Mg2RhAg [P4/mmm] by DFT-r2SCAN -> cell volume per atom 16.1 Å³/atom
SrTi2O5 [Cmcm], (010) surface by DFT-r2SCAN -> E$_{vac}$ − E$_{VBM}$ 6.13 eV
CeRu2B2 [Fddd], (010) surface, ending in B over CeRu2 by DFT-r2SCAN -> shift of the outer B atoms toward the vacuum, relative to the slab midplane -0.25 Å
Sm$_3$Ru$_2$Ge$_2$ [Pbcm, #57] by DFT-r2SCAN -> 5d orbital population per Sm atom (occupied states) 2.1, normalized first moment of the occupied Sm 5d projected density of states about E$_F$ -2.18 eV, 4d orbital population per Ru atom (occupied states) 7.5, normalized first moment of the occupied Ru 4d projected density of states about E$_F$ -1.97 eV, 4s orbital population per Ge atom (occupied states) 1.3, normalized first moment of the occupied Ge 4s projected density of states about E$_F$ -8.78 eV
ordered Ga$_{0.25}$Al$_{0.75}$N [Cm, #8], O atom occupying a N lattice site, site 2a at 0.44 0 0.76, in the growth that favours it most by r²SCAN with HSE06 band edges -> defect formation energy ΔH$_D$,q (q = +1, E$_F$ = E$_V$) -2.01 eV, defect formation energy ΔH$_D$,q (q = -1, E$_F$ = E$_V$) 6.79 eV
RbF·H$_2$O [Pnma, #62] by DFT-r2SCAN -> ΔE$_{hull}$ 0.0 meV per atom, cohesion energy 3.63 eV/atom, volumetric mass density 2.94 g/cm3
LaCOB [Cm, #8], missing O atom, site 2a at 0.17 0 0.08 by DD-RSH-CAM (remark: further charges may be stable) -> double donor level (2+/1+) above E$_v$ 4.24 eV, double donor level (2+/1+) below E$_c$ 3.82 eV, donor level (1+/0) above E$_v$ 5.94 eV, donor level (1+/0) below E$_c$ 2.11 eV, acceptor level (0/1-) above E$_v$ 7.01 eV, acceptor level (0/1-) below E$_c$ 1.04 eV
Sr4CmTi5O15 [C2/m] by r²SCAN+U -> net magnetisation 6.07 μB per formula unit, magnetisation μ$_{0M}$ 0.24 T, spin polarization P at the Fermi energy -62 %